Computed values

crystal  space group  functional  remark  energy of mixing ΔE_mix (reference states: PbSnTe₂ and PbSnSe₂, both in space group P3̄m1) [meV per atom]
Pb3Sn3Te2Se4  Cm  r2SCAN meta-GGA  doubtful: it includes the strain energy of another functional's geometry  13.31